With HSE06, we obtain for Au₃GeP₇ (P2₁/m, No. 11) a calculated band gap of 0.00 eV.